orthorhombic FrAsO2 [Pbcm, no. 57] by r2SCAN meta-GGA -> conventional cell volume 390.2 Å³, number of atoms in the cell 16, volume per atom 24.39 Å³
tetragonal La2NiP2 (lanthanum nickel phosphide) [I4/mmm, no. 139] by r2SCAN meta-GGA -> conventional cell volume (Z = 2) 248.7 Å³
rhombohedral CoFe intermetallic [R-3m, no. 166] by DFT (PBE) -> conventional cell volume (hexagonal axes, 6 atoms) 68.81 Å³
monoclinic Zr6C3O2 [C2/m, no. 12] by r2SCAN meta-GGA -> conventional cell volume (22 atoms) 303.2 Å³
cubic FeGaGe (iron gallium germanide) [F-43m, no. 216] by HSE06 hybrid DFT (remark: doubtful: a missing or small moment may come from starting with too little spin, or none) -> conventional cell volume (12 atoms) 175.4 Å³
RhAl3S6 [R-3] by r2SCAN+D3(BJ) -> conventional cell volume (hexagonal axes, Z = 3) 516.3 Å³
CrTiHfN3 [I4mm] by MACE-MPA-0 (machine-learned potential) -> conventional cell volume (Z = 2) 122.1 Å³
PdNiGe2 [P4mm] by DFT (PBEsol) -> conventional cell volume (4 atoms) 56.39 Å³
InAlS3 [C2/m] by HSE06+D3(BJ) -> conventional cell volume 443.9 Å³, number of atoms in the cell 20
cubic Rb2CsYF6 (rubidium cesium yttrium fluoride) [Fm-3m, no. 225] by r2SCAN meta-GGA -> conventional cell volume 959.5 Å³, number of atoms in the cell 40
trigonal SrRuIrS6 (strontium ruthenium iridium sulfide) [P312, no. 149] by SevenNet-l3i5 (machine-learned potential) -> conventional cell volume (Z = 1) 177.6 Å³
hexagonal Nb4ZnAlC2 (niobium zinc aluminum carbide) [P-6m2, no. 187] by HSEsol -> conventional cell volume (8 atoms) 113.8 Å³
tetragonal V2MoSi (vanadium molybdenum silicide) [P42/mmc, no. 131] by HSE06 hybrid DFT -> conventional cell volume 105.9 Å³, number of formula units Z 2
trigonal Ti4CP2N [P-3m1, no. 164] by DFT (PBEsol) -> conventional cell volume 96.28 Å³, number of atoms in the cell 8
orthorhombic In2GaAlN4 (indium gallium aluminum nitride) [Aem2, no. 39] by r2SCAN meta-GGA -> conventional cell volume 417.9 Å³, number of formula units Z 4, volume per atom 13.06 Å³
LiScSTe [P3m1] by DFT (PBEsol) -> conventional cell volume 92.94 Å³, number of formula units Z 1